We ran MACE-MPA-0 (machine-learned potential) on La3Y3Li3Mg2Al (Imm2) and found that its lowest zone-centre optic mode frequency (negative when imaginary) is 52.51 cm⁻¹. When TaW5 (Cmmm) (-3.6% uniaxial strain along [001], other dimensions held) is calculated with EAM (force field), the lowest zone-centre optic mode frequency (negative when imaginary) is 121.8 cm⁻¹. When K4AuHCl2 (P2/m) is calculated with MACE-MPA-0 (machine-learned potential), the lowest zone-centre optic mode frequency (negative when imaginary) is 39.25 cm⁻¹. When tetragonal MgSSe4Zn4 (#119) (ε_[001] = -2%, uniaxial) is calculated with r2SCAN, the lowest zone-centre optic mode frequency (negative when imaginary) is 50.67 cm⁻¹. We ran r²SCAN+rVV10 on TaHfS3Se (P3m1) (on the lattice of VHfS3Se) and found that its lowest zone-centre optic mode frequency (negative when imaginary) is 28.30 cm⁻¹. When tetragonal BaAg2Zn2 intermetallic (#139) is calculated with WC, the lowest zone-centre optic mode frequency (negative when imaginary) is 49.36 cm⁻¹. When orthorhombic calcium silver gold antimonide Ca4Ag3AuSb4 (#44) is calculated with SevenNet-l3i5 (machine-learned potential), the lowest zone-centre optic mode frequency (negative when imaginary) is -49.66 cm⁻¹. When orthorhombic francium palladium hydride FrPdH (#63) is calculated with BEEF-vdW, the lowest zone-centre optic mode frequency (negative when imaginary) is 22.72 cm⁻¹. When tetragonal Sn2CuIn intermetallic (#123) (with the lattice vectors of Ag2CuIn) is calculated with PET-OMat-S (machine-learned potential), the lowest zone-centre optic mode frequency (negative when imaginary) is 56.55 cm⁻¹. When LaAg3Al (Cm) is calculated with PBEsol, the lowest zone-centre optic mode frequency (negative when imaginary) is 45.34 cm⁻¹. When tetragonal barium iron rhodium phosphide BaFeRhP2 (#119) (ε_[001] = +1%, uniaxial) is calculated with HSE06, the lowest zone-centre optic mode frequency (negative when imaginary) is 84.56 cm⁻¹. We ran HSE06 on orthorhombic W2Re intermetallic (#65) and found that its lowest zone-centre optic mode frequency (negative when imaginary) is 63.30 cm⁻¹. We ran MACE-MPA-0 (machine-learned potential) on MgCdO2 (Pmmn) and found that its lowest zone-centre optic mode frequency (negative when imaginary) is 88.38 cm⁻¹. We ran PBEsol on Ag3InSb2 (I4/mmm) and found that its lowest zone-centre optic mode frequency (negative when imaginary) is -41.77 cm⁻¹. When tetragonal NiPtAl2 intermetallic (#123) is calculated with GAM, the lowest zone-centre optic mode frequency (negative when imaginary) is 121.7 cm⁻¹. When CuPN2 (I-42d) (+1.5% uniaxial strain along [110]) is calculated with PBEsol, the lowest zone-centre optic mode frequency (negative when imaginary) is 110.9 cm⁻¹, the average lattice thermal conductivity at 300 K is 13.25 W m⁻¹ K⁻¹, the κL perpendicular to c at 300 K is 12.54 W m⁻¹ K⁻¹, the κph ∥ c at 300 K is 14.68 W m⁻¹ K⁻¹ and the mean κ_lat of the monoisotopic crystal at T = 300 K is 13.30 W m⁻¹ K⁻¹. When monoclinic niobium vanadium boride NbVB8 (#12) (12 GPa) is calculated with r2SCAN, the lowest zone-centre optic mode frequency (negative when imaginary) is 242.6 cm⁻¹. We ran HSE06 on 2H-AlCuO2 (#194) (biaxially strained by +0.8% in the (10-10) plane) and found that its lowest zone-centre optic mode frequency (negative when imaginary) is 75.36 cm⁻¹. When NiCuTe (F-43m) is calculated with r2SCAN, the lowest zone-centre optic mode frequency (negative when imaginary) is 117.4 cm⁻¹. We ran r2SCAN on trigonal sodium barium lanthanum bromide NaBaLaBr6 (#143) and found that its lowest zone-centre optic mode frequency (negative when imaginary) is 54.52 cm⁻¹, its average ε∞ is 3.662, its orientationally averaged refractive index in the long-wavelength limit is 1.914 and its birefringence (ne − no) is 0.044. We ran LDA on AsSBr (P-1) (at 4 GPa) and found that its lowest zone-centre optic mode frequency (negative when imaginary) is 76.08 cm⁻¹. We ran PET-OMat-S (machine-learned potential) on cubic sodium barium cobalt hydride NaBaCoH6 (#216) and found that its lowest zone-centre optic mode frequency (negative when imaginary) is 101.3 cm⁻¹. When TaNbV3 (Cm) is calculated with PBEsol, the lowest zone-centre optic mode frequency (negative when imaginary) is 135.3 cm⁻¹. We ran r2SCAN on orthorhombic Br3CsPb (#62) (ε_[010] = +0.8%, uniaxial) and found that its lowest zone-centre optic mode frequency (negative when imaginary) is 19.15 cm⁻¹, its average ε∞ is 3.632 and its orientationally averaged refractive index in the long-wavelength limit is 1.906.